DFT results

According to r2SCAN+U+rVV10, Ti2RbBr8 (#2) has an energy above the ground-state hull of 112 meV atom⁻¹, a density of states at the Fermi level of 0.87 per eV per atom, an unrenormalized Sommerfeld coefficient γ0 of 22.5 mJ/(mol K²) and a ρ of 3.65 g/cm^3.

At the r²SCAN level, TiV5Ru6 (Immm) shows an energy above the ground-state hull of 25 meV atom⁻¹, a cohesive energy Ec of 5.87 eV atom⁻¹, a density of states at the Fermi level of 0.86 per eV per atom, an unrenormalized Sommerfeld coefficient γ0 of 24.2 mJ/(mol K²) and a ρ of 9.26 g/cm^3.